First-principles data

* As4 Ge1 Na8 (space group Fd-3m), C on the As site: r2SCAN with HSE06 band edges (remark: further charges may be stable) transition level above valence band (+2/0) 0.40 eV, transition level below conduction band (+2/0) 0.31 eV
* C2 Ga1 K1 O6 (space group R-3): r2SCAN electron mass (in the ab plane) 0.79 m_e, electron mass (along c) 3.1 m_e
* La2 Pt4 Sb1 Sn3 (space group P-4m2): r2SCAN reflectance (450 nm) 39 %, reflectance (550 nm) 50 %, reflectance (633 nm) 55 %, reflectance (650 nm) 55 %
* Mg5 Sb4 Sr1 (space group P-3m1): r2SCAN+rVV10 vibrational free energy (50 K) 27 meV/atom, vibrational free energy (100 K) 22 meV/atom, vibrational free energy (200 K) 1 meV/atom, vibrational free energy (298 K) -33 meV/atom, vibrational free energy (600 K) -177 meV/atom, vibrational free energy (1000 K) -428 meV/atom
* Li4 Mn1 Pu3 Se8 (space group R-3m): r2SCAN plasma frequency 0.34 eV, rms Fermi velocity 0.42 ×10⁵ m/s, resistivity times mean free path 233 ×10⁻¹⁶ Ω m², lowest plasma frequency 0.10 eV, highest plasma frequency 0.40 eV, resistivity times mean free path along best axis 163 ×10⁻¹⁶ Ω m²
* NdMn2O5 (space group Pbam): r2SCAN+U rms displacement along one axis at 298 K (Nd) 0.060 Å, rms displacement along one axis at 298 K (Mn) 0.058 Å, rms displacement along one axis at 298 K (O) 0.072 Å
* Cs4 K1 O6 Re1 (space group C2/m): r2SCAN energy above hull 14 meV/atom, cohesive energy 4.11 eV/atom, density 5.63 g/cm³, formation energy with spin-orbit coupling -1.762 eV/atom
* Cd3 Pb2 Se3 Te2 (space group R3m): SevenNet-0 (machine-learned potential) formation energy -0.49 eV per atom
* C3H18ClLaNO13P3 (space group Cc): HSE06 theoretical band gap 7.36 eV
* AcH(CN2) (space group Cmcm): HSE06 theoretical band gap 4.59 eV
* Ba2 Ca1 F6 (space group Immm), H interstitial, in the growth that favours it most: r2SCAN with HSE06 band edges formation energy with Fermi level at valence band top (charge +1) -3.62 eV, formation energy with Fermi level at valence band top (charge 0) 3.02 eV, formation energy with Fermi level at valence band top (charge -1) 7.84 eV
* wadsleyite (Mg2SiO4) (space group Imma), holes: r2SCAN + SOC Seebeck coefficient at 600 K (doping 1e+18 per cm³) 739 μV/K, Seebeck coefficient at 600 K (doping 1e+19 per cm³) 540 μV/K, Seebeck coefficient at 600 K (doping 1e+20 per cm³) 341 μV/K, Seebeck coefficient at 600 K (doping 1e+21 per cm³) 135 μV/K
* Li2YMn2Zr2N6H (space group Cm): r2SCAN formation energy -1.15 eV per atom
* Ag3NbSe2S2 (space group Cmm2), Nb vacancy, in the growth that favours it most: r2SCAN+rVV10 with HSE06 band edges formation energy with Fermi level at valence band top (charge +1) 2.21 eV, formation energy with Fermi level at valence band top (charge 0) 2.47 eV, formation energy with Fermi level at valence band top (charge -1) 3.46 eV, formation energy with Fermi level at valence band top (charge -4) 9.24 eV, formation energy with Fermi level at valence band top (charge -5) 12.09 eV
* ordered Mg0.5Zn0.5In (space group P4/mmm): r2SCAN absorption of a small sphere in water (400 to 700 nm) 4.2 μm²/μm³, absorption of a small sphere in water (700 to 1350 nm) 1.3 μm²/μm³
* Ga1 La3 Ni1 (space group C2/m): r2SCAN reflectance (450 nm) 59 %, reflectance (550 nm) 59 %, reflectance (633 nm) 59 %, reflectance (650 nm) 59 %
* MgBr2·9H2O (space group C2/c): r2SCAN+rVV10 energy above hull 0.0 meV/atom, cohesive energy 3.59 eV/atom, density 1.97 g/cm³
* Ca3 Ni1 (space group Cmcm): r2SCAN+rVV10 permittivity at 633 nm (ε1) -10, permittivity at 633 nm (ε2) 12
* Ca1 In5 Pd1 Pt1 (space group Imm2): r2SCAN shear modulus 27.3 GPa, Young's modulus 72.7 GPa, Poisson ratio 0.33, density 8.28 g/cm³, hydrostatic bulk modulus 69.8 GPa, universal anisotropy index 0.22
* K2 Pm1 Se4 Tb1 (space group P2/m): r2SCAN+rVV10 mean Bader basin volume (K) 21.3 Å³, mean Bader basin volume (Pm) 19.2 Å³, mean Bader basin volume (Tb) 17.2 Å³, mean Bader basin volume (Se) 38.9 Å³
* amorphous silicon-hydrogen (77 at.% Si and 23 at.% H, mass density 2.068 g cm⁻³): r2SCAN with HSE06's shift (remark: a learned potential made the glass; this method failed a lab check: refractive index) refractive index at 633 nm 3.670
* Au2 Zr3 (space group I4/mmm): r2SCAN+SOC formation energy -0.46 eV per atom
* Ge2 Ir1 Y1 (space group Immm), hole-type charge carriers: r2SCAN + SOC (remark: The undoped crystal's own electrons and holes change the coefficient by 10 μV/K or more up to 10²¹ per cm³ at 300 K, up to 10²¹ at 600 K and up to 10²¹ at 900 K, and the second set's often at heavier doping and lower temperature too. Those values, of which some even have their sign reversed, hang on the overlap, and on giving electrons and holes the same relaxation time. HSE06 gives these bands no gap) Seebeck coefficient at 600 K (doping 1e+18 per cm³) -10 μV/K, Seebeck coefficient at 600 K (doping 1e+19 per cm³) -10 μV/K, Seebeck coefficient at 600 K (doping 1e+20 per cm³) -10 μV/K, Seebeck coefficient at 600 K (doping 1e+21 per cm³) -11 μV/K
* Ca1 Ga1 Ge1 Rh3 (space group P-6m2): r2SCAN quadrupole coupling size (Ge) 42.4 MHz, highest NQR line (Ge) 7.07 MHz
* Br7 Hf1 In3 (space group Cm): r2SCAN+rVV10 mean Bader basin volume (In) 31.3 Å³, mean Bader basin volume (Hf) 12.6 Å³, mean Bader basin volume (Br) 37.7 Å³
* CoRhGe (space group Cmcm): r2SCAN shear modulus 51 GPa, Young's modulus 142 GPa
* AlGa3N4 (010) [wurtzite (11-20)]/KI (110) interface: r2SCAN+rVV10 work of separation 0.359 J/m², shortest distance across 2.80 Å, interface dipole 1.14 eV
* Ti16O31 (space group Amm2): PBEsol+U lowest optical vibration -1071 cm⁻¹
* B2 H6 Sr1 (space group R3m): r2SCAN+rVV10 shifted to the HSE06 gap onset of direct absorption at 1 per μm 5.64 eV, theoretical onset above band gap 0.01 eV, onset of direct absorption at 10 per μm 6.20 eV, direct absorption at 589 nm 0.00 per μm, efficiency of an ideal solar cell 0.5 μm thick by direct absorption 0.0 %
* Al1 Nb2 Ti6 (space group C2/m): r2SCAN shear modulus 35.4 GPa, Young's modulus 97.3 GPa, Poisson ratio 0.37, density 5.37 g/cm³, hydrostatic bulk modulus 127 GPa, universal anisotropy index 4.0
* ordered Rb0.5Na0.5PbSb (space group Cm): PBEsol lattice constant a 7.852 Å, lattice constant b 4.554 Å, lattice constant c 11.97 Å, density 5.946 g/cm³, mean distance to the nearest neighbour 3.119 Å, mean distance from Sb to its 3 nearest neighbours 2.998 Å
* Cs2PaO4 (space group I4/mmm): r2SCAN states at Fermi level with spin-orbit coupling 0.51 per eV per atom